Simulation summary

Formula & Space group & System & Method & Remark & Result \\
\hline
kasolite (PbUSiO$_6$·H$_2$O) & - & - & DFT-r2SCAN & - & field gradient Vzz (Pb) 28.0 ×10²¹ V/m²; field gradient's asymmetry (Pb) 0.87; field gradient Vzz (U) 79.1 ×10²¹ V/m²; field gradient's asymmetry (U) 0.58; field gradient Vzz (Si) 2.29 ×10²¹ V/m²; field gradient's asymmetry (Si) 0.34 \\
Pr2Ru2O7 & Fd-3m & - & DFT-r2SCAN & - & Curie Weiss temperature without 4f moments -504 K \\
(12$\bar{3}$2)-oriented Re$_3$WZr$_2$ surface & R$\bar{3}$m & - & DFT-r2SCAN & - & work function 3.89 eV \\
Cs4(O2)6Cl & Im-3 & - & DFT-r2SCAN & - & field gradient's asymmetry (O) 0.81; quadrupole coupling size (O) 11.3 MHz; highest NQR line (O) 3.09 MHz \\
NH$_4$BAsO$_4$F & Cc & hole-type charge carriers & HSE06+SOC & The holes are so heavy that they may hop rather than move in bands, which the calculation assumes & Seebeck coefficient at 300 K (doping 1e+18 per cm³) 808 μV/K; Seebeck coefficient at 300 K (doping 1e+19 per cm³) 610 μV/K; Seebeck coefficient at 300 K (doping 1e+20 per cm³) 412 μV/K; Seebeck coefficient at 300 K (doping 1e+21 per cm³) 215 μV/K \\
1T-niobium disulfide & P$\bar{3}$m1 & - & r2SCAN+rVV10 & - & volume 19.4 Å³/atom \\
Ru$_5$NbSc$_2$B$_2$ & P4/mbm & 99Ru Mössbauer spectroscopy & DFT-r2SCAN & - & mean isomer shift against Ru metal -0.13 mm/s \\
MoHfGe & Pnma & +1.5% [010] uniaxial strain & DFT-PBEsol & - & lowest optical phonon at the zone centre (negative if imaginary) 84.15 cm⁻¹ \\
Al$_3$Mo$_2$ & P4/m & - & DFT-HSE06 & - & formation energy -0.20 eV/atom \\
Ca2ScInO & P4/mmm & - & DFT-r2SCAN & - & interband ε2 (0.5 eV) 22; interband ε2 (0.75 eV) 21; interband ε2 (1 eV) 18; interband ε2 (1.25 eV) 18; interband ε2 (1.5 eV) 18; interband ε2 (2 eV) 18 \\
Zn$_2$GeS$_4$ & I$\bar{4}$2m & - & DFT-r2SCAN & - & electron mass (in the ab plane) 0.39 m_e; electron mass (along c) 0.53 m_e \\
SnBeAg$_2$S$_4$ & I$\bar{4}$2m & - & DFT-r2SCAN & - & field gradient Vzz (Ag) -7.57 ×10²¹ V/m²; field gradient's asymmetry (Ag) 0.00; field gradient Vzz (Be) 0.008 ×10²¹ V/m²; field gradient's asymmetry (Be) 0.00; quadrupole coupling size (Be) 0.011 MHz; highest NQR line (Be) 0.005 MHz \\
Cr$_2$Ta & P6$_3$/mmc & - & DFT-r2SCAN & - & states at the Fermi level per eV per atom of its element (Ta 5d) 0.47; states at the Fermi level per eV per atom of its element (Cr 3d) 0.83 \\
Ru$_4$Nb$_3$Hf & Pmmm & - & DFT-r2SCAN & - & formation energy -0.37 eV/atom \\
Ni$_9$CoTi$_2$ & P4/mmm & - & DFT-r2SCAN & - & states at the Fermi level per eV per atom of its element (Ti 3d) 0.27; states at the Fermi level per eV per atom of its element (Co 3d) 1.09; states at the Fermi level per eV per atom of its element (Ni 3d) 0.77 \\
Sn$_2$Cu$_4$Ti$_3$ & P$\bar{6}$2m & - & optB88-vdW & - & density of states within about 0.2 eV of the Fermi level 0.612 states/eV per atom \\